* LaLiO₂ (space group R-3m): PET-MAD-S 1.6 (machine-learned potential) volume 17.7 Å³ per atom